Calculated properties

We ran r2SCAN meta-GGA on PdGaAl4 (I41/amd) and found that its average Bader volume of Pd is 36.0 Å^3, its average Bader volume of Ga is 30.9 Å^3 and its average Bader volume of Al is 9.6 Å^3. When Sc3Ni8Bi (P3m1) is calculated with r2SCAN meta-GGA, the Drude plasma frequency is 1.42 eV, the RMS Fermi velocity is 1.35 ×10⁵ m/s, the interconnect figure of merit ρλ is 37.0 ×10⁻¹⁶ Ω m², the min. plasma freq. is 1.28 eV, the ħω_p (max) is 1.67 eV and the resistivity scaling figure of merit ρλ for the best axis is 28.2 ×10⁻¹⁶ Ω m². We ran r2SCAN+rVV10 on RbTlSe (P21/m) and found that its occupied Se 4p band centre relative to the VBM is -1.49 eV. When rhombohedral InSe(0001) on top of Sr2SnS4(010) is calculated with r2SCAN+rVV10 with HSE06 band edges, the valence band discontinuity ΔEv (positive if higher in the film) is -0.108 eV and the conduction band discontinuity ΔEc (positive if higher in the film) is -2.57 eV. We ran r2SCAN+rVV10 on the LaMg2(111)/MgAs4(100) interface and found that its shortest interatomic distance across the interface is 2.52 Å and its interface dipole is -0.03 eV. When a pair made of aluminum incorporated on the hafnium sublattice and scandium incorporated on the hafnium sublattice in HfZrO4 (Pc) (ordered alloy phase) is calculated with HSE06 hybrid DFT, the binding energy of the complex for (Al_Hf–Sc_Hf)′′ from Al_Hf′ + Sc_Hf′ (positive if bound) is -0.08 eV. We ran r2SCAN with HSE06 band edges on Ca vacancy in Ca5Ge3O11 (P-1) (site 2i at 0.0 0.03 0.24) and found that its ZPL energy for electron capture by the -1 charge state is 3.18 eV, its structural relaxation energy after a defect of charge -1 captures an electron is 1.41 eV, its ⟨ħω⟩ (e⁻ capture, initial q = -1) is 53 meV, its lower limit of the Huang-Rhys parameter for electron capture at q = -1 is 26.6, its classical electron capture barrier for charge state -1 is 0.56 eV and its peak emission energy Eem for electron capture at charge -1 (if radiative) is 1.77 eV. When a native hafnium interstitial in Hf3SiO8 (I-42m) is calculated with HSE06 hybrid DFT (remark: further charges may be stable), the transition level (2+/4+) above Ev is 4.02 eV, the transition level (2+/4+) below Ec is 2.30 eV, the double donor level (+/2+) above Ev is 5.21 eV, the double donor level (+/2+) below Ec is 1.11 eV, the donor level (0/+) above Ev is 5.29 eV and the donor level (0/+) below Ec is 1.03 eV. When Ni2SnP (Pnma) is calculated with r2SCAN meta-GGA, the DOS(EF) (with SOC) is 0.30 per eV per atom. We ran r2SCAN meta-GGA on Mg6CrS8 (Fm-3m) and found that its volume-normalized absorption cross section of a small nanosphere in water (400–700 nm) is 2.5 μm²/μm³ and its volume-normalized absorption cross section of a small nanosphere in water (700–1350 nm) is 8.8 μm²/μm³. When BeHgMnSe3 (Imm2) is calculated with HSE06 hybrid DFT (remark: not the ground state), the magnetic moment per atom is 0.8 μB/atom. We ran DD-RSH-CAM on a selenium vacancy defect in Cu3GaAl2Se6 (C2) (Wyckoff 4c, x = 0.08, y = 0.12, z = 0.17) and found that its transition level (0/2+) above Ev is 0.81 eV, its transition level (0/2+) below Ec is 1.79 eV, its acceptor level (-/0) above Ev is 1.70 eV, its acceptor level (-/0) below Ec is 0.90 eV, its double acceptor level (2-/-) above Ev is 2.20 eV and its double acceptor level (2-/-) below Ec is 0.40 eV.